Calculated properties

At the r2SCAN level, Y6C2N (C2/m) (+1.5% biaxial strain in the (010) plane) shows a longest center-to-vertex distance in the Y coordination polyhedron of 2.555 Å and a perpendicular strain ε⊥ along the (010) normal of -0.613 %.

At the r2SCAN level, X2-Y2SiO5 (C2/c) (-2% biaxial strain in the (001) plane) shows a longest center-to-vertex distance in the Y coordination polyhedron of 2.614 Å and a perpendicular strain ε⊥ along the (001) normal of 0.995 %.